Calculated properties

Formula & Space group & Functional & BSE refractive index at 589 nm \\
\hline
ilmenite-type ZnSnO3 & R-3, rhombohedral & HSE06+BSE & 2.074 \\